With r2SCAN+rVV10, we obtain for Li3AgRe4O8F16 (space group No. 1) a cell volume of 818.6 Å³ and a number of formula units Z of 2.

Calculations on the Be-Au compound BeAu2 (space group No. 139) with PET-OMat-S (machine-learned potential) yield a cell volume (6 atoms) of 87.35 Å³.

Calculations on CdO (space group P3m1) with r²SCAN yield a cell volume (Z = 6) of 195.6 Å³.

Calculations on Cu5Sn (space group C2/m) with r²SCAN yield a cell volume (12 atoms) of 158.3 Å³ and a volume per atom of 13.19 Å³.

Calculations on BaGeN2 (space group No. 64) with r²SCAN yield a cell volume of 530.6 Å³ and a number of formula units Z of 8.

With MACE-MPA-0 (machine-learned potential), we obtain for CuIn (space group Imma) a cell volume of 145.5 Å³ and a number of formula units Z of 4.

With r²SCAN, we obtain for Zr2CN (space group No. 166) a cell volume (hexagonal axes, Z = 6) of 302.2 Å³.

With HSE, we obtain for the Ta-Cu compound Ta5Cu (space group No. 2) a cell volume (6 atoms) of 103.3 Å³ and a volume per atom of 17.21 Å³.

Calculations on B2 iron monosilicide with vdW-DF3-opt2 yield a cell volume (2 atoms) of 20.54 Å³ and a volume per atom of 10.27 Å³.

With r²SCAN, we obtain for anatase-type zirconia (space group No. 141) a cell volume (12 atoms) of 172.3 Å³.

Calculations on ordered Nb3Mo3PbSi0.5Ge0.5 (space group No. 146) with MACE-MPA-0 (machine-learned potential) yield a cell volume (hexagonal axes) of 823.8 Å³, a number of atoms in the cell of 48 and a volume per atom of 17.16 Å³.

Calculations on Sr4Ti3O10 (space group I4/mmm) with GGA-PBEsol yield a cell volume (Z = 2) of 424.9 Å³.

Calculations on the Ti-Al-Ga compound Ti4AlGa (space group No. 65) with r²SCAN yield a cell volume of 197.0 Å³ and a number of formula units Z of 2.

Calculations on Ga2NP (space group No. 156) with DFT-LDA yield a cell volume of 61.05 Å³ and a number of atoms in the cell of 4.

With HSE, we obtain for InAlO3 (indium aluminum oxide) (space group No. 161) a cell volume (hexagonal axes) of 304.2 Å³, a number of atoms in the cell of 30 and a volume per atom of 10.14 Å³.

With DFT-LDA, we obtain for Ba4SbAsBr2 (space group I-4m2) a cell volume of 594.8 Å³, a number of atoms in the cell of 16 and a volume per atom of 37.18 Å³.

With r²SCAN, we obtain for the Pd-Pb compound Pd5Pb3 (space group No. 13) a cell volume of 607.4 Å³ and a number of formula units Z of 4.

With r2SCAN+rVV10, we obtain for CoNiGe2Si2 (space group No. 166) a cell volume (hexagonal axes) of 246.1 Å³ and a number of atoms in the cell of 18.

Calculations on Ga4N3As (space group No. 25) with GGA-PBEsol yield a cell volume of 108.8 Å³ and a number of formula units Z of 1.

Calculations on MgSe (magnesium selenide) (space group No. 136) with r²SCAN yield a cell volume (Z = 4) of 219.2 Å³.

With r2SCAN+rVV10, we obtain for CsCuHgSe2 (cesium copper mercury selenide) (space group No. 119) a cell volume of 266.3 Å³, a number of formula units Z of 2 and a volume per atom of 26.63 Å³.

Calculations on RbYS2 (space group P-3m1) with GGA-PBEsol yield a cell volume (4 atoms) of 106.8 Å³.

Calculations on zircon-type lutetium orthovanadate (space group No. 141) with r²SCAN yield a cell volume (Z = 4) of 306.0 Å³.

Calculations on K2CoF6 (space group Fm-3m) with HSE yield a cell volume of 558.0 Å³ and a number of atoms in the cell of 36.